Simulation summary

rock-salt SY(001) surface, d_slab = 10.9 Å by GGA-PBEsol => surface energy per unit area 0.7 J m-2